Re21 Si3 Ti5 (R3m) by r²SCAN → volume 15 Å³/atom
SrSiF (R-3m) by GGA-PBEsol → volume 20 Å³/atom
TaPd (P4/nmm), +1.5% biaxial strain in the (001) plane by GGA-PBEsol → volume 16 Å³/atom
Nb5 Ta2 V5 (P2/m), 1/1 superlattice by GGA-PBEsol → volume 16 Å³/atom
Bi2 Se5 Sr2 (P-3m1) by r²SCAN+rVV10 → volume 30 Å³/atom
Mo2 Se5 Ta2 Te3 (P3m1) by rVV10 → volume 24 Å³/atom
Sn3GeO5 (P21) by r²SCAN → volume 16 Å³/atom
Ce3 Na2 Rb1 S6 (C2/m) by GGA-PBEsol → volume 26 Å³/atom